Y4CoCuS2 (space group Amm2), -3% biaxial strain in the (001) plane | r²SCAN | near-Fermi-level density of states (DOS, window half-width ≈ 0.2 eV): 0.647 states/eV per atom | total energy per atom referenced to zero strain: 25.44 meV atom⁻¹ | half-trace of the in-plane stress tensor (compression negative): -6.588 GPa
IrPtNi2Al4 (space group I4mm), +3% [110] uniaxial strain, lateral dimensions fixed | r²SCAN | near-Fermi-level density of states (DOS, window half-width ≈ 0.2 eV): 0.451 states/eV per atom | total energy per atom referenced to zero strain: 7.973 meV atom⁻¹ | applied uniaxial stress (σ > 0 for tension): 6.232 GPa
AlSb (space group P63/mmc), +1% biaxial strain in the (0001) plane | WC | near-Fermi-level density of states (DOS, window half-width ≈ 0.2 eV): 0.377 states/eV per atom | average band velocity magnitude at E_F: 8.174 10⁵ m/s
La3Ga2 (space group I4/mmm) | GGA-PBEsol | near-Fermi-level density of states (DOS, window half-width ≈ 0.2 eV): 1.064 states/eV per atom
L12 Pt3Pb (space group Pm-3m) | SCAN | near-Fermi-level density of states (DOS, window half-width ≈ 0.2 eV): 0.287 states/eV per atom | average band velocity magnitude at E_F: 3.260 10⁵ m/s
V4W (space group R-3m) | GGA-PBEsol | near-Fermi-level density of states (DOS, window half-width ≈ 0.2 eV): 1.409 states/eV per atom
BaSrPt2Ga2 (space group P-3m1), (11-20) surface, 8.7-Å-thick slab | r²SCAN+SOC | near-Fermi-level density of states (DOS, window half-width ≈ 0.2 eV): 0.617 states/eV per atom
Mg4In3Ga2 (space group C2/m), (001) surface, 8.9-Å-thick slab | MS-B86bl (remark: doubtful) | near-Fermi-level density of states (DOS, window half-width ≈ 0.2 eV): 0.528 states/eV per atom
NbGa (space group Cmcm) | rSCAN (remark: doubtful: the average over energy may be far from the value at the Fermi level itself, and can even change the other way) | near-Fermi-level density of states (DOS, window half-width ≈ 0.2 eV): 0.247 states/eV per atom
IrPdCuAl (space group F-43m), +1% uniaxial strain along [110], other dimensions held | HSE06 | near-Fermi-level density of states (DOS, window half-width ≈ 0.2 eV): 0.273 states/eV per atom | average band velocity magnitude at E_F: 7.350 10⁵ m/s | total energy per atom referenced to zero strain: 1.397 meV atom⁻¹ | applied uniaxial stress (σ > 0 for tension): 3.264 GPa
ScZr2Rh4Zn (space group R-3m) | r²SCAN | near-Fermi-level density of states (DOS, window half-width ≈ 0.2 eV): 0.590 states/eV per atom
Ru3Si2B2 (space group Cmmm) | HSE06 | near-Fermi-level density of states (DOS, window half-width ≈ 0.2 eV): 0.175 states/eV per atom
Hf2NbC2N (space group Imm2) | HSE06 | near-Fermi-level density of states (DOS, window half-width ≈ 0.2 eV): 0.234 states/eV per atom
Mg2Cu (space group P63/mmc) | GGA-PBEsol | near-Fermi-level density of states (DOS, window half-width ≈ 0.2 eV): 0.304 states/eV per atom | intraband plasma frequency ω_p (isotropic average): 7.246 eV | ab-plane unscreened plasma frequency: 7.361 eV | c-axis unscreened plasma energy: 7.011 eV | bulk resistivity × MFP, directional mean: 10.34 10⁻¹⁶ Ω m² | ab-plane ρ × λ: 10.21 10⁻¹⁶ Ω m²
IrRu7 (space group Fm-3m) | vdW-DF | near-Fermi-level density of states (DOS, window half-width ≈ 0.2 eV): 1.025 states/eV per atom
HfCu4Zn (space group F-43m) | AM05 | near-Fermi-level density of states (DOS, window half-width ≈ 0.2 eV): 0.196 states/eV per atom